First-principles data

formula, space group, system, method, remark, result
CsAcO2, P63/mmc, -, DFT (PBEsol), doubtful, harmonic mean of the directional hole effective masses 1.947 m_0
Ba2Ca2As2O, I4/mmm, -, MS-PBEl, -, harmonic mean of the directional hole effective masses 0.298 m_0
AgSc4AlSe8, P-42m, -2.4% uniaxial strain along [100], DFT (PBEsol), -, "harmonic mean of the directional hole effective masses 1.073 m_0; energy difference ΔE with respect to the unstrained lattice 0.653 meV atom⁻¹; σ (uniaxial, tension positive) -0.292 GPa"
Sr2AgP, R-3m, -, DFT (r2SCAN), doubtful: two programs disagree under PBEsol, harmonic mean of the directional hole effective masses 0.848 m_0
CrCo3Te4Br4, P1, -, rVV10, doubtful: the gap is so narrow that the bands may be inverted, harmonic mean of the directional hole effective masses 2.072 m_0
Mg2GaVO6, R3, on the lattice of Mg2InVO6, DFT (r2SCAN), -, harmonic mean of the directional hole effective masses 1.458 m_0
La3O4At, P4/mmm, -, r2SCAN+D3(BJ)-ATM, doubtful, harmonic mean of the directional hole effective masses 2.218 m_0
Pb2HgSn3S6, C2/m, -, r2SCAN-L, -, harmonic mean of the directional hole effective masses 0.423 m_0; optical transition energy (median) 2.653 eV
Cd4Mg3ZnS2Te6, Cm, +4.5% shear strain between [010] and [100], vdW-DF-C09, -, harmonic mean of the directional hole effective masses 0.308 m_0
Zn2SiGeN4, Pc, -, DFT (PBEsol), -, harmonic mean of the directional hole effective masses 1.054 m_0; GH 107.8 GPa; E_VRH 272.8 GPa; highest zone-center phonon frequency of the computed cell 859.2 cm⁻¹; mixing energy relative to ZnSiN2 and ZnGeN2 in the Pna21 structure 2.484 meV atom⁻¹; VRH Poisson's ratio 0.266
Ca6SO2I6, P-31m, -, r2SCAN+D3(BJ), -, harmonic mean of the directional hole effective masses 0.602 m_0; GH 9.96 GPa; E_VRH 26.42 GPa; single-crystal elastic constant C11 55.54 GPa; single-crystal elastic constant C12 32.92 GPa
GaAlBAs3, P3m1, -, SCAN, -, harmonic mean of the directional hole effective masses 0.171 m_0
LiCuHfBr6, R3, -, OFR2, doubtful: the cell isn't fully relaxed, harmonic mean of the directional hole effective masses 1.724 m_0
BaCa4Bi2O2, Pmm2, -, DFT (PBEsol), doubtful: the gap is so narrow that the bands may be inverted, harmonic mean of the directional hole effective masses 0.159 m_0
SrPdO3, P63/mmc, -, r2SCAN+rVV10, -, harmonic mean of the directional hole effective masses 2.112 m_0
Ca2GeSiN4, I-4, -, hybrid DFT (HSE06), doubtful, harmonic mean of the directional hole effective masses 1.029 m_0
MnC2O6, R-3, -, DFT (r2SCAN), -, harmonic mean of the directional hole effective masses 1.778 m_0; maximum site-projected spin moment 2.694 Bohr magnetons
ZnBi2ZrO6, R3, -, TM, doubtful, harmonic mean of the directional hole effective masses 1.464 m_0
KC2O2, C2/m, -, TASK, doubtful, harmonic mean of the directional hole effective masses 6.478 m_0
Mg4AsPN6, Cm, -, DFT (PBEsol), -, harmonic mean of the directional hole effective masses 1.327 m_0; GH 76.24 GPa; E_VRH 194.7 GPa; highest zone-center phonon frequency of the computed cell 956.0 cm⁻¹; mixing energy relative to Mg2PN3 and Mg2AsN3 in the Cmc21 structure 6.664 meV atom⁻¹; VRH Poisson's ratio 0.277
CsLaSn2O6, P4/mmm, -, vdW-DF, doubtful, harmonic mean of the directional hole effective masses 1.155 m_0
Sr4SnSi2GeO12, P1, -, DFT (r2SCAN), -, harmonic mean of the directional hole effective masses 3.297 m_0; highest zone-center phonon frequency of the computed cell 1006 cm⁻¹; mixing energy relative to Sr2SiGeO6 and Sr2SnSiO6 in the P21 structure 3.105 meV atom⁻¹
K2PdCu2Cl8, C2/m, -, hybrid DFT (HSE06), doubtful, harmonic mean of the directional hole effective masses 1.707 m_0
Ag3AuHg2O8, P-1, +1% uniaxial strain along [100], DFT (r2SCAN), doubtful, harmonic mean of the directional hole effective masses 3.774 m_0